Simulation summary

ReHg₄O₄ (Fddd)
functional: DFT-r2SCAN
total magnetic moment per formula unit: 0.00 μ_B

Li2Ce2Si3 (Cmcm)
functional: DFT-PBE
net magnetic moment: 1.19 μB/formula unit